Calculated properties

According to r²SCAN, Hf$_3$RhIr$_2$Al$_3$ in P$\bar{6}$2m, no. 189 has a magnetic moment of 0.00 μB/formula unit.